First-principles data

Within r2SCAN+rVV10, Au(001) on Ga2O3(100) (β-gallia structure) is found to have an interfacial distance of 2.59 Å. the Ir(001)/Ca-terminated CaSnO3(010) interface was studied in r2SCAN+rVV10, where its interfacial distance equals 2.46 Å.